Simulation summary

K2LiVS4 (Fddd) was studied in r2SCAN, where its unit cell volume (Z = 8) equals 1657 Å³. ordered BaCdZn₀.₅Hg₀.₅Cu₂ (C222, orthorhombic) was studied in PET-MAD-S 1.6 (machine-learned potential), where its unit cell volume (20 atoms) equals 444.5 Å³. Within PBE, CSn₇ (Cm, monoclinic) is found to have a unit cell volume (Z = 2) of 499.1 Å³ and a volume per atom of 31.19 Å³. Within PBEsol, Y4GaPS2 (P2/m) is found to have a unit cell volume of 174.8 Å³, a number of formula units Z of 1 and a volume per atom of 21.85 Å³. Within r2SCAN, InPd₁₄Te (P4/mmm, tetragonal) is found to have a unit cell volume (16 atoms) of 248.8 Å³. SrCu2As2 (P-3m1) was studied in r2SCAN, where its unit cell volume (5 atoms) equals 103.1 Å³. Co₁₂O₃₅Sr₁₈ (P1, triclinic) was studied in r2SCAN, where its unit cell volume equals 893.8 Å³ and its number of atoms in the cell equals 65. silver gallium selenide (P3m1, trigonal) was studied in PBEsol, where its unit cell volume equals 99.57 Å³ and its number of atoms in the cell equals 4.